{"formula": "ErScO2", "sg": "R-3m", "xc": "HSE06 hybrid DFT", "remark": "another spin order may be lower", "total magnetic moment per formula unit [μB]": 2.72}
{"formula": "C15 NbCo2", "xc": "r2SCAN+rVV10", "magnetic moment [μB/formula unit]": 3.31}
{"formula": "ZrPdP", "sg": "Pnma", "xc": "r2SCAN meta-GGA", "magnetic moment per formula unit [μB]": 0.00}
{"formula": "Mn2FePtNiPd7", "sg": "Cm", "xc": "HSE12s", "remark": "another spin order may be lower", "total spin moment per formula unit [μB]": 15.97}
{"formula": "MnCo2Ni", "sg": "I-4m2", "xc": "DFT-LDA", "remark": "another spin order may be lower", "total magnetic moment per formula unit [μB]": 3.05}
{"formula": "BiRhSbO6", "sg": "P-31c", "xc": "r2SCAN meta-GGA", "net magnetic moment [μB per formula unit]": 0.95}
{"formula": "TiBiAl2O6", "sg": "P4/mmm", "xc": "DFT (PBEsol)", "remark": "another spin order may be lower", "magnetic moment per formula unit [μB]": 1.0}
{"formula": "zircon-type holmium arsenate", "xc": "r2SCAN-L", "remark": "other calculations of this phase find no net moment", "magnetic moment [μB/formula unit]": 4.00}